HoCuAsO [P4/nmm]
functional: r2SCAN meta-GGA
least plasma energy over polarisations: 1.88 eV
ratio of the second-greatest to the greatest of the three principal plasma energies: 1
share of sunlight that a flat surface absorbs: 57 %
plasmonic quality −ε1/ε2 at 555 nm: 0.00
reflectance at 555 nm: 19 %

GdFe5P3 [Pnma]
functional: r2SCAN meta-GGA
states at the Fermi level: 0.48 per eV per atom

Sc6MnNi [Imm2]
functional: r2SCAN meta-GGA
largest atomic moment: 4.01 μB
magnetisation: 0.18 T
size of the spin polarisation at Fermi level: 13 %

Ba8RhIn2 [C2/m]
functional: r2SCAN meta-GGA
electrons per atom (filled shells, Ba 5p): 6.0
band centre from the Fermi level (filled shells, Ba 5p): -14.41 eV
electrons per atom (filled shells, Rh 4d): 9.0
band centre from the Fermi level (filled shells, Rh 4d): -1.71 eV
electrons per atom (filled shells, In 5s): 1.7
band centre from the Fermi level (filled shells, In 5s): -4.83 eV

Mg1 S4 Te2 Zn5 [R3]
functional: DFT-LDA
volume: 22 Å³ per atom

Co4 Hf1 Mg1 [F-43m]
functional: r²SCAN+SOC
orbital moments (spins along a, Hf): -0.025 μB
orbital moments (spins along a, Co): 0.086 μB

ordered MgSe0.5Te0.5 [I-42d]
functional: DFT (PBEsol)
volume: 30 Å³ per atom

rock-salt SrTe [Fm-3m]
functional: r²SCAN+rVV10
mean phonon frequency (Sr): 106 cm-1
mean phonon frequency (Te): 90 cm-1

C14H18Cl2N2Pd [P-1]
functional: r²SCAN+rVV10
energy above hull: 161 meV/atom
cohesive energy: 4.66 eV/atom
density: 1.81 g/cm³

P1 Pt1 Yb1 [P-6m2]
functional: r2SCAN meta-GGA
unscreened plasma energy of free electrons: 3.03 eV
sunlight absorbed by an opaque piece: 48 %
mean interband ε2 from 800 to 2500 nm: 23

SrBi2O4 (100)/LiAlSi (110)
functional: r²SCAN+rVV10
work of separation: 0.89 J/m²
shortest distance across: 1.76 Å
interface dipole: -1.66 eV

C6H5BrN2 [P21/c]
functional: r²SCAN+rVV10
electron density of states mass: 4.3 m_e
effective density of conduction states at 300 K: 2.3e+20 per cm³
distance to the next conduction band: 0.00 eV
hole mass: 4.5 m_e
hole density of states mass: 8.1 m_e
effective density of valence states at 300 K: 5.7e+20 per cm³

BaCaPdZn [R3m]
functional: r²SCAN+rVV10
field gradient Vzz (Ba): -6.45 ×10²¹ V/m²
field gradient's asymmetry (Ba): 0.00
quadrupole coupling size (Ba): 36.8 MHz
highest NQR line (Ba): 18.4 MHz
field gradient Vzz (Ca): 0.52 ×10²¹ V/m²
field gradient's asymmetry (Ca): 0.00

In1 Ni8 Y3 [R3m]
functional: r2SCAN meta-GGA
width of hyperbolic range: 0.00 eV
mean interband ε2 from 800 to 2500 nm: 47

zinc-blende BP [F-43m], -2.4% uniaxial strain along [001]
functional: r2SCAN meta-GGA
energy relative to the unstrained cell: 7.089 meV/atom
uniaxial stress, positive in tension: -8.052 GPa

Y2CuGe4 [Amm2]
functional: r²SCAN+rVV10
volume: 19 Å³ per atom

Pt1 S1 [P42/mmc], CB electrons
functional: r²SCAN+SOC
remark: The undoped crystal's own electrons and holes change the coefficient by 10 μV/K or more up to 10¹⁸ per cm³ at 600 K and up to 10¹⁹ at 900 K, and the second set's often at heavier doping and lower temperature too. Those values hang on the gap, and on giving electrons and holes the same relaxation time. r2SCAN usually makes a gap too narrow. HSE06 gives these bands a gap of 1.48 eV
Seebeck coefficient at 300 K (doping 1e+18 per cm³): -577 μV/K
Seebeck coefficient at 300 K (doping 1e+19 per cm³): -380 μV/K
Seebeck coefficient at 300 K (doping 1e+20 per cm³): -192 μV/K
Seebeck coefficient at 300 K (doping 1e+21 per cm³): -52 μV/K

Ag1 F11 Rh2 [I4/mcm]
functional: r2SCAN meta-GGA
log moment slope with log volume: 0.03
hydrostatic bulk modulus: 37.4 GPa

Fe2SbCl8 [C2/m]
functional: r²SCAN+U+rVV10 shifted to the HSE06 gap
calculated onset above band gap: 0.05 eV
onset of direct absorption at 10 per μm: 0.48 eV
direct absorption at 589 nm: 5.7 per μm

Ba2LaSe3 [P-3m1]
functional: r²SCAN+rVV10
resistivity times mean free path along worst axis: 120 ×10⁻¹⁶ Ω m²

Co6 Mn6 Y1 [Immm]
functional: r2SCAN meta-GGA
mean Bader basin volume (Y): 14.4 Å³
mean Bader basin volume (Mn): 13.0 Å³
mean Bader basin volume (Co): 13.8 Å³

ordered InBr0.2Cl0.8 [I4/m]
functional: r²SCAN+rVV10
energy above hull: 85 meV/atom
cohesive energy: 2.87 eV/atom
density: 4.15 g/cm³

Hf2Zr2C3 [C2/m]
functional: r2SCAN meta-GGA
mean Bader basin volume (Hf): 16.0 Å³
mean Bader basin volume (Zr): 13.2 Å³
mean Bader basin volume (C): 14.7 Å³

Al2 Rh13 [P-1]
functional: r2SCAN meta-GGA
energy of formation: -0.3 eV per atom

Ag3 Au1 Ca2 [Cm], (0 0 1)-oriented surface, CaAu-terminated, with Ag beneath and, on the other side, CaAg-terminated, with Ag beneath
functional: r2SCAN meta-GGA
mean surface energy: 0.75 J/m²
mean tensile surface stress averaged over directions: 0.1 N/m

Os1 Sc6 Te2 [P-62m]
functional: r²SCAN+rVV10
shear modulus: 22 GPa
Young's modulus: 61 GPa

TaRhNi2 [P4/mmm]
functional: DFT (PBEsol)
lowest optical phonon at the zone centre (negative if imaginary): 127.8 cm⁻¹

a-Sn33.33O66.67, substitutional Mo on the Sn site, mean over sites
functional: HSE06 hybrid DFT
remark: this method failed its lab check; a learned potential made the glass; only 2 of 6 sites gave a value
transition level above valence band (0/-1): 3.39 eV
transition level below conduction band (0/-1): -1.01 eV
transition level above valence band (+1/-1): 3.23 eV
transition level below conduction band (+1/-1): -0.86 eV

Bi1 Ca1 Ga2 O6 [R3]
functional: r2SCAN meta-GGA
distance to the next valence band of its spin: 0.84 eV

As2 Cu2 O7 [C2/m]
functional: HSEsol
net moment: 0.2 μB per atom

ordered TiGe0.25Si1.75 [I212121]
functional: r2SCAN meta-GGA
resistivity rise at 300 K: 0.42 % per K
resistivity at 77 K: 1.0 μΩ cm
resistivity of 8nm wire along best of three axes at 300 K: 26 μΩ cm
current weighted mean free path at 300 K: 11 nm
Drude lifetime at 300 K: 15 fs
electronic thermal conductivity by Wiedemann Franz at 300 K: 52 W/(m K)

Ag1 Ba2 O6 Pu1 [C2/m]
functional: HSE06 hybrid DFT
calculated band gap: 2.3 eV